{"compound": "CoGaSn2Sb3", "space_group": "Cm", "method": "r²SCAN+rVV10", "unit cell volume [Å³]": 353.5, "number of atoms in the cell": 14}
{"compound": "CsBaTa2S6", "space_group": "Cm", "method": "PBEsol", "unit cell volume (40 atoms) [Å³]": 963.2}
{"compound": "AlNbN2", "space_group": "P63/mmc", "method": "HSEsol", "unit cell volume [Å³]": 73.52, "number of atoms in the cell": 8}
{"compound": "ScCuSeS", "space_group": "Cm", "method": "r²SCAN+D3(BJ)-ATM", "unit cell volume (Z = 6) [Å³]": 459.0}
{"compound": "NaHSn2O5", "space_group": "Cm", "method": "PBE", "unit cell volume [Å³]": 246.6, "number of atoms in the cell": 18, "volume per atom [Å³]": 13.70}
{"compound": "Mn6B2H", "space_group": "I4/mcm", "method": "r2SCAN", "unit cell volume [Å³]": 370.8, "number of formula units Z": 4}
{"compound": "Cu2HgSnSeS3", "space_group": "Cm", "method": "HSE06+D3", "unit cell volume (16 atoms) [Å³]": 342.2}
{"compound": "CaCoNiAs2", "space_group": "I-4m2", "method": "MACE-MPA-0 (machine-learned potential)", "unit cell volume (10 atoms) [Å³]": 165.9}